Q: What does HSE06 give for KFeTeO6 in P312?
A: The theoretical smallest direct gap is 2.77 eV and the theoretical band gap including spin-orbit coupling is 2.69 eV.

Task: estimate the r2SCAN+rVV10 result for the Ti5Se4(110)/GeS(100) interface (remark: this method failed a lab check: work of separation).
Answer: W_sep 0.57 J/m^2

Task: estimate the r2SCAN+U result for monoclinic calcium bismuth manganese oxide (CaBiMnO5) in P21/c.
Answer: effective electron mass in the b direction 1.1 m0, electron m* at 7° relative to the a–b plane normal 2.6 m0 and me* at 7° from a 17 m0

Q: What does r²SCAN give for tetragonal K2Sc2P2O in I4/mmm?
A: The electron mass m* in the basal (ab) plane is 0.24 m0.

Task: estimate the r²SCAN result for FeCoSi2 in P21.
Answer: logarithmic volume derivative of the magnetic moment 1.17 and incompressibility K 233 GPa

Task: estimate the vdW-DF-cx result for cubic Cd4Se3O in P-43m.
Answer: V/N 24.7 Å³ per atom

Task: estimate the PET-OMat-S (machine-learned potential) result for CrIr3 in Pmmn.
Answer: V/N 13.8 Å³ per atom

Q: What does r2SCAN+rVV10 with HSE06 band edges give for Fm-3m Au(111) on C2/c YNbO4(010) (remark: this method failed a lab check: a barrier's change between two metals on one substrate)?
A: The Schottky barrier height for electrons is 1.47 eV and the Schottky barrier height for holes is 3.71 eV.

Q: What does r2SCAN+rVV10 give for monoclinic C8H5F in P21?
A: The elastic shear modulus is 3.7 GPa, the elastic modulus is 9.9 GPa, the Poisson ratio is 0.34, the ρ is 1.38 g/cc, the incompressibility K is 10.1 GPa and the universal anisotropy factor AU is 2.1.

Task: estimate the r²SCAN result for Ga5P2As2Sb in R3m (+0.5% biaxial strain in the (10-10) plane).
Answer: frequency of the lowest Γ-point optical mode (negative values denote imaginary frequencies) 41.52 cm-1

Task: estimate the r2SCAN with HSE06 band edges result for an yttrium antisite on the scandium site in monoclinic yttrium scandium oxide (YSc3O6) in P21/m (site 2e, (x, y, z) = (0.68, 0.25, 0.01), μ limit with the lowest defect E_form).
Answer: formation energy in the 0 charge state with the Fermi level at the valence band maximum 0.15 eV

Task: estimate the HSE06+D3 result for trigonal In4Ga2Se5S in P3m1.
Answer: theoretical band gap 1.34 eV

Task: estimate the r2SCANh result for orthorhombic zinc tin fluoride (ZnSnF4) in Cmc21.
Answer: theoretical smallest direct gap 5.48 eV, ρ 5.05 g/cc and energy relative to competing phases 23 meV per atom

Task: estimate the r²SCAN result for tetragonal MgHgSi2As4 in I-4 (temp. 600 K).
Answer: phonon thermal conductivity 1.6 W/mK, kL (no isotope scattering) 1.6 W/mK, κph with boundary scattering for 100 nm grains 1.1 W/mK, lattice thermal diffusivity 0.94 mm²/s, volumetric heat capacity at constant volume 1.70 MJ/(m³ K) and Cv-weighted anharmonic phonon linewidth as % of frequency 3.3

Q: What does HSE06 give for PbInAlCl6 in P312?
A: The theoretical smallest direct gap is 4.15 eV, the theoretical band gap including spin-orbit coupling is 3.42 eV and the theoretical Eg^dir (with SOC) is 3.57 eV.

Task: estimate the r²SCAN result for Mg3IrZn2 in P2/m (remark: metallic, and in good metals electrons carry most of the heat).
Answer: bulk-to-shear modulus ratio 1.90, longitudinal acoustic velocity 4.56 km/s, transverse wave speed cT 2.53 km/s, Debye sound velocity vD 2.82 km/s, Debye temperature 333 K and κph,min 0.84 W/mK